r2SCAN+rVV10 gives the orthorhombic LaScO$_{3}$(001)/tetragonal CuInSe$_{2}$(110) interface a work per unit area to separate the interface into two free surfaces of 1.16 J/m^2, a shortest nearest-neighbor distance across the interface of 1.93 angstrom and an interface dipole (ID) of -1.16 eV.
r2SCAN+rVV10 gives the cubic GaN(110)/fluorite CaF$_{2}$(110) interface a work per unit area to separate the interface into two free surfaces of 0.865 J/m^2, a shortest nearest-neighbor distance across the interface of 1.87 angstrom and an interface dipole (ID) of 1.64 eV.
r2SCAN+rVV10 gives the orthorhombic ZrSi(001)/fcc Au(111) interface a work per unit area to separate the interface into two free surfaces of 2.86 J/m^2, a shortest nearest-neighbor distance across the interface of 2.45 angstrom and a work function of ZrSi minus that of Au of -1.61 eV.
r2SCAN+rVV10 gives the scheelite-type SrZnF$_{4}$(001)/tetragonal BaSrTi$_{2}$O$_{6}$(110) [perovskite (100)] interface a work per unit area to separate the interface into two free surfaces of 1.45 J/m^2, a shortest nearest-neighbor distance across the interface of 1.96 angstrom and an interface dipole (ID) of 0.864 eV.
r2SCAN+rVV10 gives the zinc-blende AlSb(110)/cubic PbS(100) interface a work per unit area to separate the interface into two free surfaces of 0.694 J/m^2 and a shortest nearest-neighbor distance across the interface of 2.32 angstrom.
r2SCAN+rVV10 predicts that Pt(111) on a BaO(110) substrate (remark: this method failed a lab check: a work of adhesion's change between two substrates) has a reversible work per unit area to separate the interface into two free surfaces of 1.45 J/m^2, a metal–substrate work of adhesion W$_{a}$ (not exceeding 2σ_metal) of 1.45 J/m^2 and a θ$_{c}$ of 108 °.
r2SCAN+rVV10 predicts that the cubic InAs(110)/orthorhombic AlTaO$_{4}$(010) interface has a work per unit area to separate the interface into two free surfaces of 0.57 J/m^2, a shortest nearest-neighbor distance across the interface of 2.29 angstrom and an interface dipole (ID) of 0.12 eV.
r2SCAN+rVV10 gives P63/mmc Er(0001) on Fm-3m SrS(100) (remark: this method failed a lab check: work of separation) a work per unit area to separate the interface into two free surfaces of 1.05 J/m^2.